Calculated properties

According to DFT-PBE, rhombohedral Au₃Fe₃O₈ (R32) (remark: doubtful) has a cell volume V (hexagonal axes) of 532.9 Å³ and a number of formula units Z of 3.

At the PET-OMat-S (machine-learned potential) level, orthorhombic Sn₃PbSe₄ (Cmmm) shows a cell volume V of 453.7 Å³ and a number of formula units Z of 2.

According to HSEsol, tetragonal Al₈Mg₁₆Ag₇KTe₃₂ (I-42m) has a cell volume V (128 atoms) of 4086 Å³.

At the DFT-PBEsol level, CsZr4N5 (R-3m) shows a cell volume V (hexagonal axes) of 413.7 Å³ and a number of atoms in the cell of 30.

At the RPBE level, Ba3P3O10Cl (Pca21) shows a cell volume V of 1247 Å³, a number of atoms in the cell of 68 and a volume per atom of 18.34 Å³.

At the DFT (r2SCAN) level, tetragonal Sc₄AlN₅ (I4/m) shows a cell volume V of 216.4 Å³, a number of atoms in the cell of 20 and a volume per atom of 10.82 Å³.

According to DFT-PBEsol, CaScAu2Ga2 (P-3m1) has a cell volume V (6 atoms) of 117.6 Å³ and a volume per atom of 19.60 Å³.

At the r²SCAN+rVV10 level, D022 VPt3 (I4/mmm) shows a cell volume V (8 atoms) of 116.5 Å³.

At the DFT (r2SCAN) level, HfZrO4 (I41/a) shows a cell volume V of 268.8 Å³, a number of atoms in the cell of 24 and a volume per atom of 11.20 Å³.

At the MACE-MPA-0 (machine-learned potential) level, cubic SnCoMn₂ (F-43m) shows a cell volume V of 220.9 Å³ and a number of atoms in the cell of 16.

According to DFT (r2SCAN), ZnIn2ZrN4 (I-4) has a cell volume V of 233.8 Å³ and a number of formula units Z of 2.

According to MACE-MPA-0 (machine-learned potential), Ta2Ti3Mn (R-3m) has a cell volume V (hexagonal axes) of 289.1 Å³ and a number of formula units Z of 3.